r2SCAN gives AlNi9Si2 (P4/mmm) an E_hull of 1 meV per atom, an energy of cohesion of 5.00 eV atom⁻¹, a Fermi-level density of states of 0.62 per eV per atom, a Sommerfeld constant without mass enhancement of 17.4 mJ/(mol K²) and a mass per unit volume of 8.00 g/cc. r2SCAN gives Pt5TeZn (P4/mmm) an E_hull of 47 meV per atom, an energy of cohesion of 4.87 eV atom⁻¹, a Fermi-level density of states of 0.20 per eV per atom, a Sommerfeld constant without mass enhancement of 3.29 mJ/(mol K²), a mass per unit volume of 16.46 g/cc and a formation energy E_f calculated with spin–orbit coupling (SOC) of -0.234 eV atom⁻¹. r2SCAN gives Ir2Re (Cmcm) an E_hull of 0.0 meV per atom, an energy of cohesion of 7.51 eV atom⁻¹, a Fermi-level density of states of 0.51 per eV per atom, a Sommerfeld constant without mass enhancement of 3.60 mJ/(mol K²), a mass per unit volume of 22.16 g/cc and a formation energy E_f calculated with spin–orbit coupling (SOC) of -0.231 eV atom⁻¹. r2SCAN gives Sc2ZrIr3 (Cmmm) an E_hull of 27 meV per atom, an energy of cohesion of 6.90 eV atom⁻¹, a Fermi-level density of states of 0.34 per eV per atom, a Sommerfeld constant without mass enhancement of 4.80 mJ/(mol K²), a mass per unit volume of 12.3 g/cc and a formation energy E_f calculated with spin–orbit coupling (SOC) of -1.028 eV atom⁻¹. r2SCAN gives YV2Ga4 (I4/mmm) an E_hull of 0.0 meV per atom, an energy of cohesion of 4.06 eV atom⁻¹, a Fermi-level density of states of 0.51 per eV per atom, a Sommerfeld constant without mass enhancement of 8.40 mJ/(mol K²) and a mass per unit volume of 6.72 g/cc. r2SCAN predicts that BiLa2Pd4Sb3 (P-4m2) has an E_hull of 15 meV per atom, an energy of cohesion of 4.32 eV atom⁻¹, a Fermi-level density of states of 0.44 per eV per atom, a Sommerfeld constant without mass enhancement of 10.3 mJ/(mol K²), a mass per unit volume of 9.05 g/cc and a formation energy E_f calculated with spin–orbit coupling (SOC) of -0.888 eV atom⁻¹. r2SCAN predicts that O8Te3Yb (P-1) has an E_hull of 47 meV per atom, an energy of cohesion of 4.19 eV atom⁻¹, a Fermi-level density of states of 0.46 per eV per atom, a Sommerfeld constant without mass enhancement of 13.0 mJ/(mol K²), a mass per unit volume of 7.04 g/cc and a formation energy E_f calculated with spin–orbit coupling (SOC) of -1.550 eV atom⁻¹. r2SCAN predicts that Ge2HfMn2 (I4/mmm) has an E_hull of 110 meV per atom, an energy of cohesion of 4.45 eV atom⁻¹, a Fermi-level density of states of 0.46 per eV per atom, a Sommerfeld constant without mass enhancement of 5.40 mJ/(mol K²), a mass per unit volume of 9.34 g/cc and a formation energy E_f calculated with spin–orbit coupling (SOC) of -0.329 eV atom⁻¹.